K₃BaCu₇S₆ (C2/m) was studied in HSE06 + spin-orbit coupling, where its undoped Seebeck coefficient (best conducting, 600 K) equals -302 μV/K, its undoped Seebeck coefficient (best conducting, 900 K) equals -217 μV/K, its undoped Seebeck coefficient (second, 600 K) equals -282 μV/K, its undoped Seebeck coefficient (second, 900 K) equals -202 μV/K, its undoped Seebeck coefficient (third, 600 K) equals -307 μV/K and its undoped Seebeck coefficient (third, 900 K) equals -369 μV/K.
Within r2SCAN + spin-orbit coupling, TlAgS (Pnma) (remark: The undoped crystal's own electrons and holes change the coefficient by 10 μV/K or more up to 10¹⁸ per cm³ at 600 K and up to 10¹⁹ at 900 K, and the second set's often at heavier doping and lower temperature too. Those values, of which some even have their sign reversed, hang on the gap, and on giving electrons and holes the same relaxation time. r2SCAN usually makes a gap too narrow. HSE06 gives these bands a gap of 0.98 eV) is found to have a undoped Seebeck coefficient (c, 600 K) of 45 μV/K and a undoped Seebeck coefficient (c, 900 K) of 51 μV/K.